La6NiRuIn2 (space group R-3) | DFT-r2SCAN | E$_{hull}$ 66 meV per atom | E$_{coh}$ 4.33 eV per atom | total density of states (TDOS) at E$_F$ 0.83 per eV per atom | bare Sommerfeld coefficient 19.6 mJ/(mol K²) | crystal density 6.39 g/cc
Fe$_6$RhIr$_3$ (space group P2$_1$/m, no. 11) | DFT-r2SCAN | E$_{hull}$ 17 meV per atom | E$_{coh}$ 5.66 eV per atom | total density of states (TDOS) at E$_F$ 0.44 per eV per atom | bare Sommerfeld coefficient 10.3 mJ/(mol K²) | crystal density 12.74 g/cc | formation energy with SOC -0.173 eV per atom
Mg$_3$Rh$_2$Cu (space group Cmmm, no. 65) | DFT-r2SCAN | E$_{hull}$ 0.0 meV per atom | E$_{coh}$ 3.72 eV per atom | total density of states (TDOS) at E$_F$ 0.19 per eV per atom | bare Sommerfeld coefficient 2.70 mJ/(mol K²) | crystal density 6.41 g/cc
NbCu$_3$ (space group Pmmn, no. 59) | DFT-r2SCAN | E$_{hull}$ 94 meV per atom | E$_{coh}$ 4.45 eV per atom | total density of states (TDOS) at E$_F$ 0.29 per eV per atom | bare Sommerfeld coefficient 2.76 mJ/(mol K²) | crystal density 8.98 g/cc